DFT results

With r²SCAN, we obtain for MgCoGe (Pnma) a net magnetic moment of 0.00 μB per formula unit.

Calculations on Sr₇LuZr₈(BO₃)₁₆ (P1) with r2SCAN0 (remark: the magnetic order is undecided) yield a net magnetic moment of 1.00 μB per formula unit.

Calculations on Ba₂SbI (R3̄m) with optB86b-vdW yield a net magnetic moment of 0.00 μB per formula unit.

Calculations on MnCoNi₂B₂ (Fmm2) with PBE (remark: another spin order may be lower) yield a net magnetic moment of 2.52 μB per formula unit.

With r²SCAN, we obtain for CdAlBiTe (R3m) a net magnetic moment of 0.00 μB per formula unit.

Calculations on YMgPt₄B₄ (C2) with r²SCAN yield a net magnetic moment of 0.00 μB per formula unit.

With r²SCAN, we obtain for MgGaF₃ (P4mm) a net magnetic moment of 0.00 μB per formula unit.

Calculations on Tm4Nb2O11 (P1) with PBE (remark: 4f moments left out) yield a net magnetic moment of 0.00 μB per formula unit.

With r2SCAN+U, we obtain for La₃Ni₂O₇ (LNO327) (I4/mmm) a net magnetic moment of 3.0 μB per formula unit.

With r2SCAN+U, we obtain for Co₂B₂O₅ (cobalt pyroborate) (C2) a net magnetic moment of 0.00 μB per formula unit.

Calculations on Ru2Mn (P-3m1) with LDA (remark: not the ground state) yield a net magnetic moment of 1.88 μB per formula unit.

With r2SCAN+rVV10, we obtain for In₂NbBr₄Cl₂ (C2/m) a net magnetic moment of 0.00 μB per formula unit.

Calculations on Ca₄CdO₅ (C2/m) with r²SCAN yield a net magnetic moment of 0.00 μB per formula unit.

With r²SCAN, we obtain for Zr₂NbIn (P4/mmm) a net magnetic moment of 0.00 μB per formula unit.

Calculations on UAsTe (P4/nmm) with PBEsol+SOC yield a net magnetic moment of 1.79 μB per formula unit.

With PBEsol, we obtain for FeCo₂B (Pna2₁) (remark: another spin order may be lower) a net magnetic moment of 4.12 μB per formula unit.

With LDA, we obtain for Fe₄PdNi₅ (Pmmm) (remark: another spin order may be lower) a net magnetic moment of 14.05 μB per formula unit.

With r2SCAN+rVV10, we obtain for TaSiCl₈ (P1̄) a net magnetic moment of 0.00 μB per formula unit.

With r2SCAN+rVV10, we obtain for BaGaBi₂ (C2/c) a net magnetic moment of 0.00 μB per formula unit.

Calculations on MnTiF₆ (manganese fluorotitanate) (R3̄) with SCAN (remark: other calculations of this phase find no net moment) yield a net magnetic moment of 5.00 μB per formula unit.

Calculations on Fe₂RhSi (R3̄m) with r²SCAN yield a net magnetic moment of 5.18 μB per formula unit.

With PBEsol+SOC, we obtain for Fe₂PtAl₃ (P4/mmm) a net magnetic moment of 0.45 μB per formula unit.

Calculations on Ni₅(SeO₃)₄Br₂ (P1̄) with r2SCAN+U yield a net magnetic moment of 0.00 μB per formula unit.

Calculations on KSmF₄ (Pnma) with r²SCAN (remark: 4f moments left out) yield a net magnetic moment of 0.00 μB per formula unit.